[r2SCAN+U and HSE06] FeAu3O6 (space group C2/m, no. 12): strongest IR peak position = 666 cm⁻¹, integrated intensity of the strongest infrared absorption band = 2145 km/mol, summed IR intensity ΣI_IR = 5688 km/mol, highest longitudinal-optic (LO) polar mode frequency = 746 cm⁻¹
[r2SCAN+rVV10 and r2SCAN] Sr6Te5Se (space group C2/m): strongest IR peak position = 123 cm⁻¹, integrated intensity of the strongest infrared absorption band = 362 km/mol, summed IR intensity ΣI_IR = 1966 km/mol, highest longitudinal-optic (LO) polar mode frequency = 174 cm⁻¹
[r2SCAN+rVV10 and r2SCAN] BiSiTe3 (space group R-3, no. 148): strongest IR peak position = 345 cm⁻¹, integrated intensity of the strongest infrared absorption band = 636 km/mol, summed IR intensity ΣI_IR = 1384 km/mol, highest longitudinal-optic (LO) polar mode frequency = 354 cm⁻¹
[DFT-r2SCAN] wurtzite BeSe: strongest IR peak position = 498 cm⁻¹, integrated intensity of the strongest infrared absorption band = 588 km/mol, summed IR intensity ΣI_IR = 922 km/mol, highest longitudinal-optic (LO) polar mode frequency = 573 cm⁻¹
[DFT-r2SCAN] Sb3O4Cl (space group P2/c, no. 13): strongest IR peak position = 534 cm⁻¹, integrated intensity of the strongest infrared absorption band = 1458 km/mol, summed IR intensity ΣI_IR = 7242 km/mol, highest longitudinal-optic (LO) polar mode frequency = 770 cm⁻¹
[r2SCAN+rVV10 and r2SCAN] Sr3CaTe4 (space group Cmmm, no. 65): strongest IR peak position = 131 cm⁻¹, integrated intensity of the strongest infrared absorption band = 365 km/mol, summed IR intensity ΣI_IR = 1480 km/mol, highest longitudinal-optic (LO) polar mode frequency = 195 cm⁻¹
[DFT-r2SCAN] Ba2ZnSe2F2 (space group P-4m2, no. 115): strongest IR peak position = 205 cm⁻¹, integrated intensity of the strongest infrared absorption band = 517 km/mol, summed IR intensity ΣI_IR = 1839 km/mol, highest longitudinal-optic (LO) polar mode frequency = 355 cm⁻¹
[DFT-r2SCAN] NaGeNbO5 (space group P21/c, no. 14): strongest IR peak position = 650 cm⁻¹, integrated intensity of the strongest infrared absorption band = 2152 km/mol, summed IR intensity ΣI_IR = 9170 km/mol, highest longitudinal-optic (LO) polar mode frequency = 939 cm⁻¹
[r2SCAN+U and HSE06] Ga2V3O8 (space group C2/c, no. 15): strongest IR peak position = 471 cm⁻¹, integrated intensity of the strongest infrared absorption band = 1678 km/mol, summed IR intensity ΣI_IR = 12605 km/mol, highest longitudinal-optic (LO) polar mode frequency = 805 cm⁻¹
[DFT-r2SCAN] ZnGa2GeN4 (space group I-42m, no. 121): strongest IR peak position = 581 cm⁻¹, integrated intensity of the strongest infrared absorption band = 2420 km/mol, summed IR intensity ΣI_IR = 7047 km/mol, highest longitudinal-optic (LO) polar mode frequency = 785 cm⁻¹
[DFT-r2SCAN] Ba2InO3Br (space group P4/nmm, no. 129): strongest IR peak position = 247 cm⁻¹, integrated intensity of the strongest infrared absorption band = 1155 km/mol, summed IR intensity ΣI_IR = 3822 km/mol, highest longitudinal-optic (LO) polar mode frequency = 619 cm⁻¹
[DFT-r2SCAN] AgBiS2 (space group R-3m, no. 166): strongest IR peak position = 85 cm⁻¹, integrated intensity of the strongest infrared absorption band = 2385 km/mol, summed IR intensity ΣI_IR = 2989 km/mol, highest longitudinal-optic (LO) polar mode frequency = 235 cm⁻¹
[DFT-r2SCAN] Li4TaN3 (space group Ibca, no. 73): strongest IR peak position = 616 cm⁻¹, integrated intensity of the strongest infrared absorption band = 805 km/mol, summed IR intensity ΣI_IR = 6164 km/mol, highest longitudinal-optic (LO) polar mode frequency = 876 cm⁻¹